1. WS$_{3}$ [P4/nmm]: GGA-PBEsol volume of the conventional unit cell (8 atoms) 231.8 Å³
2. Cs2RhCl5 [P4/mmm]: r²SCAN unit cell volume 265.4 Å³, number of formula units Z 1, volume per atom 33.18 Å³
3. K2Os3VO12 [Cm]: r²SCAN unit cell volume (Z = 2) 512.3 Å³
4. LiRuGa2 [Fm-3m]: MS2 conventional cell volume 212.7 Å³, number of formula units Z 4
5. ZrSiPo [P4/nmm]: r²SCAN cell volume (6 atoms) 148.8 Å³
6. NbV$_{7}$W$_{6}$ [Pm]: PET-MAD-S 1.6 (machine-learned potential) volume of the unit cell 208.0 Å³, number of formula units Z 1
7. příbramite (CuSbSe2) [Pnma]: SevenNet-l3i5 (machine-learned potential) cell volume (16 atoms) 393.2 Å³, volume per atom 24.57 Å³
8. Ti$_{2}$TaV$_{3}$C$_{4}$ [C2]: PET-OMat-S (machine-learned potential) cell volume V 231.8 Å³, number of atoms in the cell 20
9. Ca$_{2}$CoFeO$_{6}$ [P-1]: r2SCAN+U unit cell volume 106.4 Å³, number of atoms in the cell 10
10. InSe$_{2}$ [C2/m]: rVV10 unit cell volume (Z = 4) 326.1 Å³
11. Cd3TeSe2 [Fdd2]: r2SCAN+rVV10 cell volume (96 atoms) 2910 Å³, volume per atom 30.31 Å³
12. LiOsN$_{2}$ [P6$_{3}$/mmc]: r²SCAN unit-cell volume (8 atoms) 75.92 Å³